DFT results

Q: What does DFT (PBE) give for CrWO6 (P4/mmm, No. 123)?
A: The volume of the unit cell is 105.0 Å³ and the number of atoms in the cell is 8.

Q: What does r2SCAN meta-GGA give for Sn2AuPd (Pnnm, No. 58)?
A: The unit-cell volume is 171.0 Å³, the number of atoms in the cell is 8 and the volume per atom is 21.38 Å³.

Q: What does DFT (PBE) give for WZrN2 (Pmma)?
A: The volume of the unit cell is 89.54 Å³, the number of formula units Z is 2 and the volume per atom is 11.19 Å³.

Task: estimate the DFT-LDA result for Ni5Pt4Fe2Mn (Pmm2, No. 25).
Answer: unit cell volume 144.7 Å³, number of formula units Z 1 and volume per atom 12.06 Å³

Q: What does DFT (PBEsol) give for W5Ti2 (Fmmm, No. 69)?
A: The volume of the conventional unit cell (28 atoms) is 439.0 Å³.

Task: estimate the PBE+D3(BJ) result for alpha-MgCl2.
Answer: unit-cell volume (hexagonal axes) 200.2 Å³ and number of formula units Z 3

Task: estimate the HSE06 hybrid DFT result for LiBSe2 (I-42d, No. 122).
Answer: volume of the conventional unit cell (Z = 4) 281.6 Å³

Q: What does r2SCAN+D4 give for SiH4 (I-42m, No. 121)?
A: The cell volume is 129.3 Å³ and the number of atoms in the cell is 10.

Task: estimate the r2SCAN meta-GGA result for Nb2W3Cr4 (P-3m1).
Answer: volume of the unit cell 129.3 Å³ and number of formula units Z 1

Task: estimate the r2SCAN meta-GGA result for CoMgSc (I4mm, No. 107).
Answer: volume of the unit cell (6 atoms) 108.0 Å³

Q: What does r2SCAN meta-GGA give for Ba4Zn2BiSb3 (Cm)?
A: The unit cell volume (Z = 2) is 743.6 Å³ and the volume per atom is 37.18 Å³.

Task: estimate the HSE06 hybrid DFT result for AgMn2GaTe4 (I-42m) (remark: not the ground state).
Answer: conventional cell volume 509.1 Å³ and number of formula units Z 2